DFT results

Ag₂AlGaGeO₆ (space group No. 5)
functional: hybrid DFT (HSE06)
E_onset (α = 10 μm⁻¹): 5.306 eV
optical reflectivity at a wavelength of 589 nm: 10.24 %
n(589 nm): 1.941
absorption index k at 589 nm: 0.000
n(193 nm): 2.303
absorption index k at 193 nm: 1.060

ScNbS4 (space group C2/m)
functional: hybrid DFT (HSE06)
theoretical direct band gap: 0.35 eV
theoretical band gap in the presence of spin-orbit coupling: 0.31 eV
theoretical lowest direct energy gap with spin–orbit effects: 0.31 eV

NaLi₂MoF₆ (space group No. 148), +3% uniaxial strain along [0001]
functional: hybrid DFT (HSE06)
lowest optical-branch frequency at the BZ center (negative for an imaginary mode): 98.30 cm⁻¹

SrZnGaSi₅As₂ (space group No. 156)
functional: Boltzmann equation in r2SCAN
wave-like tunneling fraction of the lattice thermal conductivity at 300 K from the Boltzmann transport equation with r2SCAN: 2.79 %
r2SCAN average phonon linewidth-to-frequency ratio at 300 K: 1.2 %

rutile-type tantalum dioxide
functional: DFT (r2SCAN)
elastic shear modulus: 115 GPa
Young's modulus: 302 GPa

ordered W₀.₅Mo₀.₅Te₂ (space group No. 160)
functional: PBEsol+DMFT
largest persistent d-electron local moment in the paramagnet: 0.049 μ_B
largest instantaneous d-electron local moment: 1.785 μ_B

RhAuSb₆ (space group No. 12)
functional: r2SCAN+rVV10
EFG Vzz (Rh): -1.38 ×10²¹ V/m²
Rh-site field-gradient asymmetry parameter: 0.82

Co₂PdPtMn₈ (space group No. 12)
functional: MACE-MPA-0 (machine-learned potential)
formation enthalpy: 0.0 eV atom⁻¹

ZnSnP₂ (zinc tin phosphide) (space group No. 115)
functional: DFT (r2SCAN)
frequency of the highest phonon mode: 365 cm⁻¹
maximum longitudinal phonon frequency at the Gamma point: 352 cm⁻¹
mean phonon frequency: 220 cm⁻¹
ΘD from the first moment of the phonon DOS: 422 K
widest gap in the phonon density of states: 96 cm⁻¹
ZPE: 41.0 meV/atom
experimental value: ZnSnP2 (chalcopyrite, I-42d): Debye temperature = 352 K

Ir5CuAl4 (space group P4/mmm), on the lattice of Ni5CuAl4
functional: DFT-PBEsol
phonon-induced electrical resistivity parallel to the basal plane at 300 K: 3.490 micro-ohm cm
phonon-limited electrical resistivity ρc at 300 K: 11.38 micro-ohm cm
EPC constant λ: 0.159
mean free path le of conduction electrons at 300 K: 57.07 nm

Ti₂TaPt (space group No. 131)
functional: DFT (r2SCAN)
ρλ along the worst axis: 20.3 ×10⁻¹⁶ Ω m²

crystalline Pt₃Al/a-ZrO₂ interface, with 2 O/nm² at the interface
functional: r2SCAN with HSE06 band edges
remark: a learned potential made the glass; doubtful
Schottky barrier to the valence band: 2.733 eV

C4H5LiO6 (space group P21)
functional: r2SCAN + spin-orbit coupling
spin splitting of the valence band: 0.00 meV
spin-orbit-induced spin splitting in the conduction band: 0.00 meV

Mg(OH)F (magnesium hydroxyfluoride) (space group No. 62), (100) face, O-terminated, with H beneath, from the bulk band edges
functional: DFT (r2SCAN)
conduction band minimum below the vacuum level: 0.9 eV

Sc₂TiRu₅Si₂ (space group No. 127)
functional: DFT (r2SCAN)
mean imaginary dielectric constant ε₂ due to interband transitions at wavelengths of 800 to 2500 nm: 18

SmZnPO (space group No. 166)
functional: DFT (r2SCAN)
average LO phonon energy: 48 meV

AcCr(PO4)2 (space group P-3)
functional: r2SCAN+U
m*_DOS (electrons): 13 m0
effective density of states in the conduction band at 300 K: 1.2e+21 per cm³
separation between the lowest conduction band and the next one of the same spin: 0.00 eV
ΔE from CBM to opposite-spin CBM: 0.69 eV
hole effective mass mp*: 4.8 m0
valence-band density-of-states effective mass: 7.3 m0

LaIn₂SnTe₄ (space group No. 10)
functional: r2SCAN+rVV10
Im ε_inter at ħω = 0.5 eV: 24
Im ε_inter at ħω = 0.75 eV: 14
Im ε_inter at ħω = 1 eV: 4.5
Im ε_inter at ħω = 1.25 eV: 3.6
Im ε_inter at ħω = 1.5 eV: 9.3
Im ε_inter at ħω = 2 eV: 19

Ti6CO2 (space group P-31m)
functional: PBEsol+DMFT at 600 K with a fixed double counting, paramagnetic
paramagnetic DMFT band gap: 0.0 eV
DMFT mass renormalization: 1.21
γ_DMFT per f.u.: 22.8 mJ/(mol K²)
instantaneous on-site magnetic moment m_inst (DMFT): 1.59 μ_B
DMFT persistent local moment: 0.14 μ_B

PbTe (lead telluride) (space group No. 194)
functional: r2SCAN+rVV10 shifted to the HSE06 gap
theoretical absorption onset energy minus bandgap: 0.02 eV
threshold energy for direct absorption of 10 per micrometer: 1.91 eV
ideal PCE at 0.5 μm absorber thickness (direct transitions only): 31.0 %

Hf₄SiN₃ (space group No. 194), neutral Hf monovacancy (VHf) (6-fold site), 48-atom cell
functional: DFT (r2SCAN)
remark: doubtful
average DOS within approximately ±0.4 eV of the Fermi level: 0.254 states/eV per atom

corundum-type indium oxide (space group No. 167)
functional: DFT (r2SCAN)
bulk modulus B: 176 GPa
experimental value: bulk modulus = 215.1 GPa (hexagonal)

Ba2MnS4 (space group Pnma)
functional: r2SCAN+rVV10
elastic shear modulus: 18.5 GPa
Young's modulus: 48.5 GPa
Poisson's ratio ν: 0.31
theoretical density: 4.25 g/cm³
bulk modulus (K): 42.2 GPa
Ranganathan–Ostoja-Starzewski anisotropy index: 0.33

Li₃PaSn₂Te₆ (space group No. 12)
functional: r2SCAN+rVV10
EFG Vzz (Sn): -0.91 ×10²¹ V/m²
Sn-site field-gradient asymmetry parameter: 0.61